First-principles data

DFT-LDA predicts that tetragonal Bi2CHf2Na2 in I4/mmm, No. 139 has a formation energy from the elements of -0.39 eV/atom. r²SCAN predicts that orthorhombic As2Li4Pt in Pnnm, No. 58 has a theoretical density of 5.41 g/cm³ and a cohesive energy of 3.13 eV/atom. r²SCAN+rVV10 gives orthorhombic BaRaS4Si in Pnma, No. 62 a calculated min. direct gap of 3.32 eV. PBEsol+DMFT at 600 K predicts that rhombohedral MnO2Sr in R-3m, No. 166 (double counting: following, kelvin: 600) has a percentage of magnetic-ion-derived states at the poorer edge of the DMFT gap Eg, reported as 0 if Eg is zero or set by a wide band of 0.0 % and an average long-lived magnetic moment of the Mn atoms from DMFT of 4.9 μB. r²SCAN+rVV10 gives rhombohedral AsAuBa2 in R-3m, No. 166 (NSP calculation) a theoretical density of 6.15 g/cm³ and a cohesive energy of 3.89 eV/atom. r²SCAN gives Li4ScOsO6 in C2/m a formation energy from the elements of -2.29 eV/atom. r²SCAN+rVV10 gives Fe4Cl13 in P-1 a maximum local magnetic moment of 3.94 μB and a net magnetization of 0.53 T. GGA-PBE predicts that tetragonal Si3Sn in P-4m2, No. 115 has an atomic volume of 23.9 Å³ per atom. HSE gives tetragonal K4SSe in I41/amd, No. 141 a calculated min. direct gap of 3.13 eV. GGA-PBE gives the (100) surface of PtBe in Pm-3m a WF of 4.54 eV. r²SCAN predicts that orthorhombic BCuS2 in C222, No. 21 has a theoretical density of 4.09 g/cm³, a decomposition energy (negative if stable) of 26 meV per atom and a cohesive energy of 4.42 eV/atom. PET-OMAD-S (machine-learned potential) gives B2 AlIr in Pm-3m, No. 221 (10 GPa) an isotropic aggregate VP of 5.660 km/s, a transverse acoustic velocity vT in polycrystalline form of 3.070 km/s and an elastic Debye temperature θD of 435.6 K. GLLB-SC predicts that trigonal AlIn2N3 in P-3m1, No. 164 (+1.2% axial strain in the [0001] direction) has an electron effective mass of 0.16 m_e. GGA-PBEsol gives magnesite (magnesium carbonate) (3 GPa) a calculated smallest valence-to-conduction band gap at the same k-point of 5.580 eV. r²SCAN+rVV10 predicts that RbSnBSe3 in Cm has a formation energy from the elements of -0.58 eV/atom. r²SCAN predicts that ScBe12 in I4/mmm has a root-mean-square Fermi speed ⟨v_F²⟩^(1/2) of 6.85 10⁵ m/s and an ωp,max/ωp,min of 1.34. PET-OMAD-S (machine-learned potential) predicts that CsRbSnBr3I3 in C2 has a formation energy from the elements of -1.20 eV/atom. r²SCAN predicts that tetragonal LaC2 in I4/mmm has an a-axis length of 3.954 angstrom, a lattice constant c of 6.575 angstrom, a theoretical density of 5.264 g/cm³ and a nearest-neighbor distance averaged over all atoms of 1.739 angstrom. Measurements on it find a = 3.92, c = 6.55 Å (C11, CaC2 type) and a density of 5.319 g/cm³ (CaC2 type). r²SCAN+rVV10 predicts that Sc2InCl5F2 in C2/m has a modulus of rigidity (G) of 16.8 GPa and a Young's modulus of 41.7 GPa. r²SCAN predicts that orthorhombic CSiThW2 in Cmcm, No. 63 has a theoretical density of 12.59 g/cm³, a decomposition energy (negative if stable) of -36 meV per atom, a cohesive energy of 7.26 eV/atom and a density of states at the Fermi level of 0.36 per eV per atom. GGA-PBEsol gives cubic I4LiRb3 in Pm-3m, No. 221 a formation energy from the elements of -1.48 eV/atom. GGA-PBEsol predicts that hexagonal close-packed osmium (+0.8% (0001) biaxial strain) has a calculated energy band gap of 0.00 eV. Measurements on unstrained Os (P63/mmc) find a band gap of 0 eV (a metal, no gap). r²SCAN predicts that monoclinic LiLuN4Si2 in P21, No. 4 has a magnetization M of 0.00 Bohr magnetons per atom. r²SCANh predicts that Nb9O21(PO4) in C2 has a magnetization M of 0.00 Bohr magnetons per atom.